Q: What does r2SCAN give for Zr3Fe4Sn4 (Pnma)?
A: The net magnetic moment is 0.00 μB per formula unit.

Q: What does SCAN give for paramelaconite (Cu4O3) (remark: in its own antiferromagnetic order)?
A: The total spin moment is 0.00 μB per formula unit.

Q: What does r²SCAN+rVV10 give for rock-salt calcium sulphide?
A: The net moment per formula unit is 0.00 μB.

Task: estimate the r2SCAN result for hexagonal Al1 Co1 Ti1 (P-62m, hexagonal).
Answer: magnetic moment 0.22 μB per formula unit

Task: estimate the r2SCAN result for orthorhombic Ir1 Sb1 Sm1 (Pnma, orthorhombic) (remark: 4f moments left out).
Answer: magnetic moment per formula unit 0.00 μB

Task: estimate the HSE06+D3 result for tetragonal O1 Se2 Ti2 (I4/mmm, tetragonal) (remark: the magnetic order is undecided).
Answer: magnetic moment per formula unit 0.00 μB

Q: What does HSEsol give for tetragonal Co3 Fe8 Mn1 Pd4 (P4mm, tetragonal) (remark: another spin order may be lower)?
A: The magnetic moment is 35.32 μB per formula unit.

Q: What does HSE06 give for cubic O4 Sc2 Zn1 (Fd-3m, cubic)?
A: The magnetic moment is 0.00 μB/formula unit.

Task: estimate the HSE06 result for NaOH (Pbcm).
Answer: total spin moment 0.00 μB/formula unit

Q: What does r2SCAN give for orthorhombic N4 Re1 Sr3 (Fmm2, orthorhombic)?
A: The total spin moment per formula unit is 0.00 μB.

Q: What does r²SCAN+rVV10 give for Ca6N2Te3 (R-3c)?
A: The net moment is 0.00 μB/formula unit.

Task: estimate the r2SCAN result for orthorhombic Fe11 V1 Y1 (Imm2, orthorhombic).
Answer: net moment 24.93 μB/formula unit

Q: What does r²SCAN+rVV10 give for triclinic Ca2 Cl5 Cs1 (P-1, triclinic)?
A: The total magnetic moment per formula unit is 0.00 μB.

Q: What does PBEsol give for orthorhombic Ag2 Ge1 S2 Se1 (Cmc21, orthorhombic)?
A: The magnetic moment is 0.00 μB per formula unit.

Task: estimate the r²SCAN+rVV10 result for orthorhombic lithium indium oxide (LiInO2) (Pnma, orthorhombic).
Answer: total spin moment 0.00 μB/formula unit

Q: What does PBEsol give for MgNi4Ag4 (I4/mmm) (remark: another spin order may be lower)?
A: The net moment is 0.54 μB/formula unit.

Task: estimate the HSE06+D3 result for ScGaN2 (R3m).
Answer: magnetic moment 0.00 μB per formula unit

Q: What does HSE06+D3 give for orthorhombic tin(II) sulfide (SnS) (Pmn21, orthorhombic)?
A: The total spin moment is 0.00 μB/formula unit.

Q: What does r2SCAN give for cubic Co4 Ga1 Y1 (F-43m, cubic)?
A: The total spin moment is 6.56 μB per formula unit.

Task: estimate the r²SCAN+rVV10 result for monoclinic Ag1 Ba4 I3 (P2/c, monoclinic).
Answer: magnetic moment 0.00 μB/formula unit

Q: What does HSE06 give for monoclinic Pt5 Ti3 (P2/m, monoclinic)?
A: The total spin moment per formula unit is 0.00 μB.

Task: estimate the r2SCAN result for LaNiBN (P4/nmm).
Answer: M_tot per f.u. 0.00 μ_B

Q: What does r²SCAN+U give for BiCrF8 (C2/c) (remark: the magnetic order is undecided)?
A: The magnetic moment per formula unit is 3.0 μB.

Q: What does r2SCAN give for orthorhombic Ag7 Cr8 Na1 S32 Zr8 (Fmm2, orthorhombic)?
A: The net moment is 0.00 μB/formula unit.

Q: What does r²SCAN+U give for monoclinic Ca1 Cr1 F5 (C2/c, monoclinic)?
A: The magnetic moment is 0.00 μB per formula unit.

Q: What does r2SCAN give for tetragonal Cr1 Cu1 Ga2 Ir2 Ti2 (P-4m2, tetragonal) (remark: another spin order may be lower)?
A: The total spin moment per formula unit is 1.78 μB.

Task: estimate the r2SCAN result for rhombohedral bismuth orthovanadate (BiVO4) (R3m, rhombohedral).
Answer: magnetic moment per formula unit 0.00 μB

Q: What does r2SCAN give for monoclinic Ca1 O6 (C2/m, monoclinic)?
A: The total spin moment is 0.00 μB per formula unit.

Q: What does r2SCAN give for orthorhombic Ce1 Ni6 Si2 (Cmcm, orthorhombic)?
A: The M_tot per f.u. is 0.00 μ_B.

Q: What does LDA give for CoZn2O3 (Cm)?
A: The magnetic moment is 0.00 μB/formula unit.

Task: estimate the HSE06 result for tetragonal H4 Mg1 P2 (I-42d, tetragonal).
Answer: net moment 0.00 μB/formula unit

Q: What does r2SCAN give for tetragonal Ir3 Ni1 Sc4 (I4/mmm, tetragonal) (remark: the magnetic order is undecided)?
A: The magnetic moment is 0.00 μB/formula unit.